Within HSE06, orthorhombic perovskite YScO$_{3}$ is found to have a unit cell volume (20 atoms) of 244.0 Å³ and a volume per atom of 12.20 Å³.
Within r2SCAN+SOC, V$_{2}$MoAu (P4/mmm, tetragonal) is found to have a unit cell volume of 59.18 Å³ and a number of formula units Z of 1.
Cs$_{2}$Na$_{3}$(CN$_{2}$)$_{2}$(N$_{3}$) (Cm, monoclinic) was studied in r2SCAN, where its cell volume equals 490.8 Å³ and its number of atoms in the cell equals 28.
Within PBE+U, Co2S2O9 (Fdd2) is found to have a unit cell volume of 1310 Å³ and a number of formula units Z of 8.